First-principles data

r2SCAN+rVV10 run on R-3c NaNO3(10-11) on P63mc GaN(11-20) finished: interfacial work of separation = 0.582 J/m2, shortest interfacial contact distance = 2.03 Å, interfacial dipole energy = -1.10 eV
HSE06 run on La7RuCl12 (R-3) finished: calculated energy gap = 0.39 eV
r2SCAN run on ZnAu2O4 (I41/amd, No. 141), T = 600 K finished: κ_ph ∥ a = 6.2 W m-1 K-1, lattice thermal conductivity along [010] = 6.2 W m-1 K-1, lattice part of the thermal conductivity along c = 0.93 W m-1 K-1
r2SCAN+rVV10 run on SrLaAuTeSe2 (Cmcm, No. 63) finished: hole effective mass along [100] = 0.25 m0, effective mass of holes in the c direction = 1.3 m0, m_h* (∥ b) = 9.3 m0
r2SCAN run on SrNbF6 (C2, No. 5) finished: NN Nb–F separation = 1.97 Å, NN Sr–F separation = 2.41 Å
PBEsol run on Hf8C3N3S2 (P-3m1, No. 164), neutral V_C defect (site 1 of 2), cell size N_atoms = 48 finished: N(E) within ~0.4 eV of E_F = 0.266 states/eV per atom
HSE06 run on beryllium telluride (F-43m, No. 216), V_Te defect (remark: further charges may be stable) finished: charge-state transition level (2+/+) referenced to the VBM = 1.25 eV, charge-state transition level (2+/+) under the CBM = 1.44 eV, charge-state transition level (+/0) referenced to the VBM = 1.47 eV, charge-state transition level (+/0) under the CBM = 1.22 eV, charge-state transition level (0/2-) referenced to the VBM = 2.13 eV, charge-state transition level (0/2-) under the CBM = 0.56 eV
r2SCAN+rVV10 run on C22H42Cl4N4Pd (C2/m) finished: enthalpy of formation = -0.22 eV atom⁻¹
PBEsol run on w-aluminium nitride finished: lowest q = 0 optical phonon frequency ν_opt (minus sign if imaginary) = 235.0 cm^-1, Tr(κ_L)/3 at 300 K = 309.0 W m-1 K-1, in-plane (⊥ c) lattice thermal conductivity at 300 K = 319.3 W m-1 K-1, c-axis κ_lat at 300 K = 288.4 W m-1 K-1, isotropic average of the lattice thermal conductivity tensor at 300 K in the absence of isotopic disorder = 309.4 W m-1 K-1 [lab value: thermal conductivity 285 W/(m K) (hexagonal), thermal conductivity 2.85 W/(cm K) (wurtzite, 300 K, highest measured value), thermal conductivity 170 W/(m K) (packaging ceramic)]
r2SCAN run on BaZr4(PO4)6 (R-3) finished: NN P–O separation = 1.53 Å, NN Zr–O separation = 2.03 Å, NN Ba–O separation = 2.75 Å
HSE06 run on CdIn5 (P4/mmm, No. 123) finished: N(E) within ~0.2 eV of E_F = 0.411 states/eV per atom
r2SCAN run on LaLu(BO3)2(2-10) slab (P-1, No. 2) (remark: perhaps lowered by a distortion) finished: surface energy per unit area = 0.74 J/m2
r2SCAN+rVV10 run on SnSbSe (R-3m, No. 166) finished: E_hull = 57 meV/atom, E_coh per atom = 3.25 eV atom⁻¹, mass density = 5.93 g/cc, DFT+SOC formation energy = -0.257 eV atom⁻¹
r2SCAN run on ScTiCu (P4/nmm, No. 129) finished: Sc magnetic moment = 0.10 μB, Ti magnetic moment = 0.05 μB
r2SCAN run on sodium yttrium orthosilicate (Pnma, No. 62) finished: powder SHG coefficient = 0.00 pm/V, maximum SHG coefficient d for parallel pump and harmonic polarizations = 0.00 pm/V
r2SCAN run on Ag15InAl4 (P4/mmm, No. 123) finished: absorptive part ε_2 of the interband dielectric function averaged from 800 to 2500 nm = 15
HSE06 run on SrCa2Au3 (P4/mmm, No. 123), in the unit cell of SrCa2Zn3 finished: calculated energy gap = 0.00 eV
PBEsol run on Y6Sb5Se(010) slab (C2/m, No. 12), 12.8 Å thick finished: workfunction = 3.98 eV
r2SCAN+rVV10 run on C10H9FN2O4 (P-1) finished: average net Bader charge per C atom = 0.41 e, average net Bader charge per H atom = 0.10 e, average net Bader charge per O atom = -0.84 e, average net Bader charge per N atom = -0.46 e, average net Bader charge per F atom = -0.68 e
r2SCAN+U run on ludwigite (Mg2FeO2(BO3)) (remark: without LO-TO splitting) finished: highest Γ-point phonon frequency = 1345 cm^-1
HSE06 run on Ca6SiBi2 (P21/c, No. 14) finished: calculated minimum direct energy gap = 0.66 eV
HSE06 + SOC run on InAlP (In content 87.5%)/InGaAs (In content 43.75%) heterojunction, pseudomorphic on InP(001) finished: E_c(In0.4375Ga0.5625As) - E_c(In0.875Al0.125P) = -0.464 eV, E_v(In0.875Al0.125P) - E_v(In0.4375Ga0.5625As) = -0.481 eV, calculated bandgap of In0.875Al0.125P = 1.573 eV, calculated bandgap of In0.4375Ga0.5625As = 0.627 eV
r2SCAN run on Na2ThGeS4 (P2/m, No. 10) finished: VB1–VB2 splitting = 1.01 eV
SG4 run on Pd7AgSe2 (I4/mmm, No. 139), neutral V_Pd defect (12-fold site), cell size N_atoms = 30 finished: N(E) within ~0.4 eV of E_F = 0.644 states/eV per atom